{"compound": "Al₁₂W₅₁Y₂₀Zr₁₇ glass", "method": "r²SCAN", "remark": "a learned potential made the glass", "ρ_KG(300 K) [uOhm cm]": 182}
{"compound": "Rb3MgI5", "space_group": "I4/mcm", "method": "r2SCAN+rVV10", "closest Mg–I contact distance [Å]": 2.70, "closest Rb–I contact distance [Å]": 3.59}